Cu2FeSnS4 (space group Fmm2, No. 42) by LDA → unit cell volume (32 atoms) 588.7 Å³
Sc6SnGeTe4 (space group C2/m, No. 12) by SevenNet-l3i5 (machine-learned potential) → unit cell volume 618.8 Å³, number of formula units Z 2